RhPd6Ni2Cu19 in P4mm by PBE (remark: another spin order may be lower) -> total spin moment 1.43 μB/formula unit
KLaFe2O5 in P4/mmm by r2SCAN+U -> total spin moment 0.00 μB/formula unit